r2SCAN+rVV10 run on TaSb2(10-1)/ZnV2O6(10-1) finished: closest atomic contact across the interface = 2.79 Å, dipole potential step across the interface = -1.03 eV
r2SCAN meta-GGA run on Rh0.767Ni0.233Al (Pm-3m, No. 221), chemically disordered alloy finished: ΔH_mix = 25.3 meV atom⁻¹, mixing enthalpy interaction parameter = 0.283 eV per shared site, theoretical density = 7.68 g/cc, relative volume of mixing ΔV_mix/V_Vegard = 0.6 %
r2SCAN meta-GGA run on InPtAu2 (P4/mmm, No. 123) finished: bulk resistivity times mean free path along the axis where the product is largest = 10.5 ×10⁻¹⁶ Ω m²
r2SCAN+rVV10 run on amorphous Ge33S37Se30 (remark: a learned potential made the glass) finished: constant-volume specific heat (harmonic approximation, 500 K) = 0.404 J/(g K), constant-volume specific heat (harmonic approximation, 600 K) = 0.408 J/(g K)
r2SCAN+rVV10 run on Ba2MgBi2 (Cmc21) finished: F_vib(50 K) = 16 meV atom⁻¹, F_vib(100 K) = 7 meV atom⁻¹, F_vib(200 K) = -26 meV atom⁻¹, F_vib(298 K) = -70 meV atom⁻¹, F_vib(600 K) = -251 meV atom⁻¹, F_vib(1000 K) = -550 meV atom⁻¹
r2SCAN meta-GGA run on Zr2Ir3Pt3 (Pmmm) finished: bulk modulus B_0 = 267 GPa
r2SCAN+U run on NiLaO3 (R-3c, No. 167) finished: C11 = 257 GPa, C12 = 133 GPa, C13 = 122 GPa, C33 = 299 GPa, C44 = 91.5 GPa, C14 = 12.0 GPa
vdW-DF-C09 run on CuRh2Si (P4/mmm, No. 123) finished: near-Fermi-level density of states (DOS, window half-width ≈ 0.4 eV) = 0.476 states/eV per atom
r2SCAN+rVV10 with HSE06 band edges run on CuAlSe2(110) covered by Ag(110), fit 3 (remark: this method failed a lab check: a barrier's change between two metals on one substrate) finished: electron barrier height = 1.13 eV, hole barrier height = 1.18 eV
r2SCAN meta-GGA run on AlCsS2 (C2/c, No. 15) finished: total magnetic moment per atom = 0.00 μB per atom
r2SCAN+rVV10 run on C12H8O4Pb (C2/c, No. 15) finished: mean atoms-in-molecules (AIM) charge on Pb = 1.45 e, mean atoms-in-molecules (AIM) charge on H = 0.08 e, mean atoms-in-molecules (AIM) charge on C = 0.24 e, mean atoms-in-molecules (AIM) charge on O = -1.25 e
GW (G₀W₀@r2SCAN) run on MgCdZn4O6 (P3), +3% biaxial strain in the (0001) plane, other dimensions held finished: theoretical band gap = 2.36 eV
r2SCAN+rVV10 run on Y4PtTe3 (Cmmm) finished: C44 = 21.6 GPa, C55 = 57.6 GPa, C66 = 26.4 GPa
r2SCAN meta-GGA run on (1 0 -1) MgCuO2 surface (C2/m, No. 12) (remark: on (10−1), N next to Cu and Mg, H to O) finished: r2SCAN energy of NH3 fragments coadsorbed on neighboring sites = 0.60 eV
r2SCAN+SOC run on Al6PdCuSr2 (Amm2, No. 38) finished: atomic volume = 20.6 Å^3/atom
r2SCAN with spin–orbit coupling run on In3GaO6 (Cmc21), holes (remark: The undoped crystal's own electrons and holes change the coefficient by 10 μV/K or more up to 10¹⁸ per cm³ at 900 K, and the second set's often at heavier doping and lower temperature too. Those values hang on the gap, and on giving electrons and holes the same relaxation time. r2SCAN usually makes a gap too narrow. HSE06 gives these bands a gap of 2.24 eV) finished: Seebeck coefficient at 900 K and a carrier concentration of 1e+18 cm⁻³ = 756 μV K⁻¹, Seebeck coefficient at 900 K and a carrier concentration of 1e+19 cm⁻³ = 568 μV K⁻¹, Seebeck coefficient at 900 K and a carrier concentration of 1e+20 cm⁻³ = 370 μV K⁻¹, Seebeck coefficient at 900 K and a carrier concentration of 1e+21 cm⁻³ = 171 μV K⁻¹